crystal  symmetry  method  result
Ba₄Bi₃SbZn₂  Cm, no. 8  DFT (PBE)  cell volume V (Z = 2) 766.1 Å³
BiCoSnO5  C2/c  r2SCAN+U  cell volume V (Z = 4) 426.9 Å³; volume per atom 13.34 Å³
NZn  F4̄3m, no. 216  rVV10  cell volume V 97.93 Å³; number of formula units Z 4
Sc2Ge2S5  P-3m1  rev-vdW-DF2  cell volume V 186.0 Å³; number of formula units Z 1